| formula | symmetry | theory | result |
|---|---|---|---|
| orthorhombic Ba4GaSn3 | Pmm2, orthorhombic | r2SCAN | net magnetic moment μ 0.06 Bohr magnetons per atom |
| HgSnSe | R3m | r2SCAN+rVV10 | theoretical density 6.27 g cm⁻³ |